- cubic quadruple perovskite PbMn₇O₁₂: hybrid DFT (HSE06) theoretical gap of one spin 3.96 eV